Compound	Space group	Functional	Softest optical mode frequency at q = 0 (negative if unstable) [cm⁻¹]
Ru2RhNi	P3m1, trigonal	DFT (r2SCAN)	116.0